Computed values

Pt2Ge3 (space group Pnma)
functional: r2SCAN meta-GGA
average energy of a set of vacancies: 1.51 eV

orthorhombic Al₃Si₆Y₅Zr (space group No. 44)
functional: r2SCAN meta-GGA
average energy of a set of vacancies: 2.15 eV

NpAl4 (space group Imma)
functional: r2SCAN meta-GGA
average energy of a set of vacancies: 1.53 eV

rhombohedral Ba₄CuSi₁₉Zn₃ (space group No. 161)
functional: r2SCAN meta-GGA
average energy of a set of vacancies: 1.70 eV

NiCu2Zn (space group P4/mmm)
functional: r2SCAN meta-GGA
average energy of a set of vacancies: 1.23 eV

Fe6Ga (space group R-3m)
functional: r2SCAN meta-GGA
average energy of a set of vacancies: 1.39 eV

orthorhombic CoMn₃ (space group No. 63)
functional: r2SCAN meta-GGA
average energy of a set of vacancies: 1.49 eV

hexagonal Mn3Sn (space group P63/mmc)
functional: r2SCAN meta-GGA
average energy of a set of vacancies: 0.79 eV

monoclinic NiSi₃Zr₃ (space group No. 12)
functional: r2SCAN meta-GGA
average energy of a set of vacancies: 2.32 eV

orthorhombic CoNbNiSi₂Ti (space group No. 26)
functional: r2SCAN meta-GGA
average energy of a set of vacancies: 2.63 eV

orthorhombic LaGe (lanthanum monogermanide) (space group No. 63)
functional: r2SCAN meta-GGA
average energy of a set of vacancies: 1.69 eV

LaNi2SnSb (space group P4/nmm)
functional: r2SCAN meta-GGA
average energy of a set of vacancies: 1.42 eV

orthorhombic Bi₂In₂La₅ (space group No. 64)
functional: r2SCAN meta-GGA
average energy of a set of vacancies: 1.55 eV